Crystal & Space group & Functional & Volume of the unit cell [Å³] & Number of atoms in the cell \\
\hline
Al4InSb5 & I-4m2, tetragonal & HSE & 608.2 & 20 \\